Q: What does r2SCAN+rVV10 give for ZrEuI6 [C2/c]?
A: The energy above the convex hull is 1 meV/atom, the E_coh per atom is 3.49 eV atom⁻¹, the ρ is 4.96 g cm⁻³ and the formation energy per atom including spin-orbit coupling is -1.341 eV atom⁻¹.

Task: estimate the r2SCAN+rVV10 result for SrRaCl4 [P4/mmm].
Answer: energy above the convex hull 31 meV/atom, E_coh per atom 4.40 eV atom⁻¹, ρ 4.02 g cm⁻³ and formation energy per atom including spin-orbit coupling -2.919 eV atom⁻¹

Task: estimate the r2SCAN+rVV10 result for AlYBaS4 [P21/m].
Answer: energy above the convex hull 51 meV/atom, E_coh per atom 5.30 eV atom⁻¹ and ρ 3.70 g cm⁻³

Task: estimate the DFT-r2SCAN result for K3InAs2O8 [C2/m].
Answer: energy above the convex hull 0.0 meV/atom, E_coh per atom 4.21 eV atom⁻¹ and ρ 3.96 g cm⁻³

Q: What does DFT-r2SCAN give for InBiBa2O6 [Fm-3m]?
A: The energy above the convex hull is 0.0 meV/atom, the E_coh per atom is 4.72 eV atom⁻¹, the ρ is 7.61 g cm⁻³ and the formation energy per atom including spin-orbit coupling is -2.088 eV atom⁻¹.

Task: estimate the r2SCAN+U result for FeK2GeO4 [I-4].
Answer: energy above the convex hull 0.0 meV/atom and ρ 3.70 g cm⁻³

Q: What does r2SCAN+rVV10 give for TbO2H2Br [P21/m] (remark: 4f levels left out)?
A: The energy above the convex hull is 0.0 meV/atom and the ρ is 6.06 g cm⁻³.

Q: What does r2SCAN+rVV10 give for SnTlBr2F [P21/m]?
A: The energy above the convex hull is 24 meV/atom, the E_coh per atom is 3.29 eV atom⁻¹, the ρ is 6.09 g cm⁻³ and the formation energy per atom including spin-orbit coupling is -1.313 eV atom⁻¹.

Q: What does r2SCAN+rVV10 give for BiGdSe3 [R3m]?
A: The energy above the convex hull is 54 meV/atom, the E_coh per atom is 4.24 eV atom⁻¹, the ρ is 6.92 g cm⁻³ and the formation energy per atom including spin-orbit coupling is -1.199 eV atom⁻¹.

Task: estimate the r2SCAN+rVV10 result for TbCsSiS4 [P212121] (remark: 4f levels left out).
Answer: energy above the convex hull 0.0 meV/atom and ρ 4.02 g cm⁻³
Experiment gives TbCsSiS4 (orthorhombic) a density of 3.966 g/cm³ (X-ray density).

Q: What does DFT-r2SCAN give for RaEuHfSnO6 [F-43m]?
A: The energy above the convex hull is 63 meV/atom, the E_coh per atom is 6.01 eV atom⁻¹, the ρ is 9.00 g cm⁻³ and the formation energy per atom including spin-orbit coupling is -2.969 eV atom⁻¹.

Task: estimate the r2SCAN+rVV10 result for Re6Se7I4 [R3c].
Answer: energy above the convex hull 0.0 meV/atom, E_coh per atom 4.70 eV atom⁻¹, ρ 7.42 g cm⁻³ and formation energy per atom including spin-orbit coupling -0.390 eV atom⁻¹

Q: What does DFT-r2SCAN give for AgTl2NaF6 [R3]?
A: The energy above the convex hull is 39 meV/atom, the E_coh per atom is 3.35 eV atom⁻¹, the ρ is 6.40 g cm⁻³ and the formation energy per atom including spin-orbit coupling is -1.981 eV atom⁻¹.

Task: estimate the r2SCAN+rVV10 result for C14H28Li4O20 [P-1].
Answer: energy above the convex hull 72 meV/atom, E_coh per atom 4.57 eV atom⁻¹ and ρ 1.58 g cm⁻³

Q: What does r2SCAN+rVV10 give for Na3SrEu2Bi3 [Amm2]?
A: The energy above the convex hull is 2 meV/atom, the E_coh per atom is 2.85 eV atom⁻¹, the ρ is 6.26 g cm⁻³ and the formation energy per atom including spin-orbit coupling is -0.860 eV atom⁻¹.

Q: What does DFT-r2SCAN give for Pa2Ac3N5S2 [I4/mmm]?
A: The energy above the convex hull is 33 meV/atom, the E_coh per atom is 6.41 eV atom⁻¹, the ρ is 8.78 g cm⁻³ and the formation energy per atom including spin-orbit coupling is -1.984 eV atom⁻¹.

Q: What does DFT-r2SCAN give for Eu2S3O12 [R-3c]?
A: The energy above the convex hull is 24 meV/atom, the E_coh per atom is 4.87 eV atom⁻¹ and the ρ is 3.20 g cm⁻³.
In the lab, Eu2S3O12 (phase not stated) shows a density of 3.997 g/cm³ (296 K, sample not very pure, pycnometry).

Task: estimate the r2SCAN+rVV10 result for C10H18O10Sr [P-1].
Answer: energy above the convex hull 88 meV/atom, E_coh per atom 4.68 eV atom⁻¹ and ρ 1.84 g cm⁻³

Q: What does DFT-r2SCAN give for SnTiO4 [Cm]?
A: The energy above the convex hull is 34 meV/atom, the E_coh per atom is 5.78 eV atom⁻¹, the ρ is 5.64 g cm⁻³ and the formation energy per atom including spin-orbit coupling is -2.559 eV atom⁻¹.

Task: estimate the r2SCAN+rVV10 result for BiCaRbCl6 [P-31c].
Answer: energy above the convex hull 26 meV/atom, E_coh per atom 3.50 eV atom⁻¹, ρ 3.05 g cm⁻³ and formation energy per atom including spin-orbit coupling -1.956 eV atom⁻¹

Task: estimate the r2SCAN+U result for Ni2P3O10 [P21/m].
Answer: energy above the convex hull 66 meV/atom and ρ 3.63 g cm⁻³

Q: What does r2SCAN+U give for ZrMn2Ge4O12 [P4/nbm]?
A: The energy above the convex hull is 0.0 meV/atom and the ρ is 4.97 g cm⁻³.

Task: estimate the r2SCAN+rVV10 result for TlRbGeSeS2 [C2/m].
Answer: energy above the convex hull 0.0 meV/atom, E_coh per atom 3.48 eV atom⁻¹, ρ 4.79 g cm⁻³ and formation energy per atom including spin-orbit coupling -0.775 eV atom⁻¹

Q: What does DFT-r2SCAN give for Fr2RbBiF6 [P21/c]?
A: The energy above the convex hull is 0.0 meV/atom, the ρ is 5.95 g cm⁻³ and the formation energy per atom including spin-orbit coupling is -2.753 eV atom⁻¹.